{"compound": "Pt2FeCo", "space_group": "I-4m2, #119", "method": "r2SCAN", "remark": "not the ground state", "volume of the conventional unit cell (8 atoms) [Å³]": 109.9}
{"compound": "Au3Sb", "space_group": "P-6m2", "method": "PBEsol", "unit cell volume (Z = 1) [Å³]": 76.78, "volume per atom [Å³]": 19.19}